Calculated properties

r²SCAN predicts that monoclinic Th₃Pd₂Cu (P2₁/m) has a unit cell volume of 286.6 Å³ and a number of formula units Z of 2.
HSE12s+SOC gives hexagonal Ti₄AsSiN₂ (P6̄m2) a cell volume (8 atoms) of 98.40 Å³.
r²SCAN gives monoclinic Rh₁₆Pt₇Cu (Cm) a volume of the unit cell (48 atoms) of 676.8 Å³.
LDA predicts that tetragonal MoTaO₄ (P4̄2₁m) has a unit cell volume of 133.3 Å³, a number of formula units Z of 2 and a volume per atom of 11.11 Å³.
BEEF-vdW predicts that CuAu-ordered CuInS₂ (P4̄m2) has a unit cell volume (4 atoms) of 89.23 Å³ and a volume per atom of 22.31 Å³.
r2SCAN+U gives trigonal RbFe(SeO₄)₂ (P3̄) a conventional cell volume of 187.1 Å³, a number of atoms in the cell of 12 and a volume per atom of 15.59 Å³.
optB88-vdW gives orthorhombic Cs₂Hg₃S₄ (Ibam) a volume of the unit cell of 1077 Å³ and a number of atoms in the cell of 36.
PBEsol predicts that ZrTaCN (P4/mmm) has a cell volume V (4 atoms) of 45.44 Å³.
GFN1-xTB (tight binding) predicts that cubic Sn (Pm3̄m) has a unit cell volume of 24.35 Å³ and a number of atoms in the cell of 1.
r2SCAN+rVV10 predicts that tetragonal MoS₄ (I4/mcm) has a cell volume V of 427.8 Å³ and a number of atoms in the cell of 20.
PBEsol predicts that TaNiSi2 (Cmcm) (remark: doubtful: it relaxed to a cell whose proportions differ from the given one's by over 8%) has a volume of the conventional unit cell of 215.0 Å³ and a number of formula units Z of 4.
r2SCAN+rVV10 gives CsSnBr3 (Pna21) a unit-cell volume of 759.4 Å³ and a number of atoms in the cell of 20.
Hartree-Fock+SOC gives MgTe (F-43m) a unit cell volume (Z = 4) of 284.8 Å³.
HSE06 gives LaScO4 (Cm) a volume of the conventional unit cell of 155.1 Å³ and a number of atoms in the cell of 12.
HSE06 predicts that tetragonal Cs₅AuO₂Te (P4/mmm) has a unit cell volume of 353.8 Å³ and a number of formula units Z of 1.
r²SCAN gives orthorhombic Li₅CuTl₂Pb (Cmmm) a conventional cell volume of 684.0 Å³, a number of formula units Z of 4 and a volume per atom of 19.00 Å³.
r²SCAN gives orthorhombic CoNi₄Si (Amm2) a unit cell volume (Z = 2) of 126.5 Å³.
PBEsol+U gives Mg3ZnO4 (P3m1) a unit-cell volume of 95.41 Å³, a number of formula units Z of 1 and a volume per atom of 11.93 Å³.
MACE-MPA-0 (machine-learned potential) gives LaScAl2O6 (P4/mmm) a unit cell volume (Z = 1) of 103.7 Å³.
PBEsol gives trigonal Mg₃STe₂ (P3m1) a volume of the unit cell of 176.6 Å³, a number of formula units Z of 1 and a volume per atom of 29.44 Å³.
PBE predicts that tetragonal MnPdNi₂ (I4/mmm) has a cell volume (Z = 2) of 101.9 Å³.
MACE-MPA-0 (machine-learned potential) predicts that orthorhombic Ba₂SrZr₂SnO₉ (Cmmm) has a volume of the unit cell (30 atoms) of 447.6 Å³ and a volume per atom of 14.92 Å³.
PBEsol gives cubic MgCd₃Te₄ (P4̄3m) a unit-cell volume of 271.6 Å³ and a number of atoms in the cell of 8.
HSE12 gives orthorhombic TaWMo (Amm2) a unit-cell volume of 195.0 Å³, a number of formula units Z of 4 and a volume per atom of 16.25 Å³.